Computed values

crystal  space group  theory  unit-cell volume (5 atoms) [Å³]
RbMgH₂F  No. 123  vdW-DF2  71.09